Calculations on Fe6PtNi in P-6m2 with DFT-r2SCAN yield a unit cell volume (8 atoms) of 100.6 Å³. Calculations on orthorhombic InAlF₄ in Cmcm, No. 63 with DFT-r2SCAN yield a volume of the unit cell of 359.5 Å³, a number of formula units Z of 4 and a volume per atom of 14.98 Å³.